We ran DFT (PBEsol) on B2 MnZn in Pm-3m and found that its unit cell volume is 25.43 Å³ and its number of atoms in the cell is 2. We ran r²SCAN+rVV10 on demicheleite-(Br) (bismuth thiobromide) and found that its unit cell volume is 328.1 Å³ and its number of formula units Z is 4. We ran DFT-LDA on Sc3AlN4 in Pm-3m and found that its unit cell volume is 82.50 Å³, its number of formula units Z is 1 and its volume per atom is 10.31 Å³. We ran r2SCAN meta-GGA on CoGaAl intermetallic in I4/mmm, no. 139 and found that its unit cell volume is 177.0 Å³ and its number of formula units Z is 4. When Mg2ZrZn3 intermetallic in P4/mmm, no. 123 is calculated with r2SCAN meta-GGA, the unit cell volume is 105.0 Å³, the number of formula units Z is 1 and the volume per atom is 17.50 Å³. When BCa2N5 in R-3m, no. 166 is calculated with r2SCAN meta-GGA, the unit cell volume (hexagonal axes) is 369.6 Å³ and the number of formula units Z is 3. We ran PET-MAD-S 1.6 (machine-learned potential) on Ta2CdC (tantalum cadmium carbide) in P63/mmc, no. 194 and found that its unit cell volume (Z = 2) is 122.1 Å³. We ran r2SCAN meta-GGA on LiNi16Si24Te8 in P-3m1, no. 164 and found that its unit cell volume is 784.5 Å³, its number of atoms in the cell is 49 and its volume per atom is 16.01 Å³. When RbCrCl3 (rubidium chromium chloride) in P63/mmc, no. 194 is calculated with DFT (PBE), the unit cell volume is 273.0 Å³ and the number of atoms in the cell is 10. We ran r2SCAN meta-GGA on YPd6Sb in P4/mmm and found that its unit cell volume (Z = 1) is 133.2 Å³. We ran r2SCAN meta-GGA on Ag5Sn intermetallic in R32, no. 155 and found that its unit cell volume (hexagonal axes, Z = 3) is 328.2 Å³. When Hf3VN4 (hafnium vanadium nitride) in C2/m, no. 12 is calculated with r2SCAN meta-GGA, the unit cell volume (Z = 2) is 173.6 Å³. When RhCo2Al4 in R-3m is calculated with DFT (PBEsol), the unit cell volume (hexagonal axes) is 278.0 Å³, the number of atoms in the cell is 21 and the volume per atom is 13.24 Å³. When C5Si4Zr in Imm2, no. 44 is calculated with DFT (PBE), the unit cell volume is 231.8 Å³, the number of atoms in the cell is 20 and the volume per atom is 11.59 Å³. We ran DFT (PBEsol) on IrSn in Cmcm and found that its unit cell volume (8 atoms) is 153.6 Å³. We ran r2SCAN meta-GGA on Ta5WCrC5 (tantalum tungsten chromium carbide) in I4mm, no. 107 and found that its unit cell volume is 279.4 Å³, its number of formula units Z is 2 and its volume per atom is 11.64 Å³. We ran r²SCAN+rVV10 on Ba12Pd5Cu intermetallic in C2/m, no. 12 and found that its unit cell volume (36 atoms) is 1630 Å³. We ran DFT (PBE) on La2MgIr intermetallic in Fm-3m, no. 225 and found that its unit cell volume is 414.7 Å³ and its number of atoms in the cell is 16. We ran SevenNet-l3i5 (machine-learned potential) on Heusler TiCo2Sn in Fm-3m and found that its unit cell volume is 226.0 Å³ and its number of formula units Z is 4. We ran PET-OMAD-S (machine-learned potential) on HfVN2 (hafnium vanadium nitride) in P-6m2, no. 187 and found that its unit cell volume is 39.34 Å³ and its number of formula units Z is 1. When K2InCl3 (potassium indium chloride) in Immm, no. 71 is calculated with MS0, the unit cell volume (12 atoms) is 384.0 Å³. We ran r2SCAN meta-GGA on La8CoRh2Cu intermetallic in P2/m, no. 10 and found that its unit cell volume (12 atoms) is 376.7 Å³. When GeSiTi in F222, no. 22 is calculated with MACE-MPA-0 (machine-learned potential), the unit cell volume (24 atoms) is 361.3 Å³ and the volume per atom is 15.05 Å³. We ran r2SCAN meta-GGA on Ti3Cr2 intermetallic in R-3m, no. 166 and found that its unit cell volume (hexagonal axes) is 218.0 Å³ and its number of formula units Z is 3. We ran DFT (PBEsol) on Sc3Ga2N5 in Immm and found that its unit cell volume is 211.1 Å³ and its number of formula units Z is 2. When half-Heusler PtSbSm is calculated with DFT (PBE), the unit cell volume (12 atoms) is 301.2 Å³. When AgCuNi6Pb11Sn in Pm, no. 6 is calculated with DFT (PBEsol), the unit cell volume is 428.9 Å³ and the number of formula units Z is 1. We ran r2SCAN meta-GGA on CdPt3O6 (cadmium platinum oxide) in Cmmm, no. 65 and found that its unit cell volume (Z = 2) is 234.8 Å³. We ran BEEF-vdW on Na3VTe4 (sodium vanadium telluride) in R3m, no. 160 and found that its unit cell volume (hexagonal axes) is 754.4 Å³, its number of atoms in the cell is 24 and its volume per atom is 31.43 Å³. When Sr2Ag2In in C2/c is calculated with r2SCAN meta-GGA, the unit cell volume is 566.6 Å³ and the number of formula units Z is 4. When 4H-zinc monosulfide is calculated with r2SCAN meta-GGA, the unit cell volume is 156.5 Å³, the number of formula units Z is 4 and the volume per atom is 19.56 Å³. When CrGeKTe3 in P-31m, no. 162 is calculated with DFT (PBE), the unit cell volume (Z = 2) is 394.8 Å³.